Calculated properties

formula, symmetry, functional, result
Sn8TlAlZn6Ba4, I-42m, HSE03, unit cell volume 1077 Å³; number of atoms in the cell 40
Mg4SnGeSi2N8, P1, PET-MAD-S 1.6 (machine-learned potential), unit cell volume 187.2 Å³; number of formula units Z 1